| Formula | Symmetry | Functional | Effective hole mass parallel to b [m₀] | m* of holes at 2° from the a-axis [m₀] |
|---|---|---|---|---|
| K2Li2HfS4 | C2/m | r2SCAN | 0.39 | 1.6 |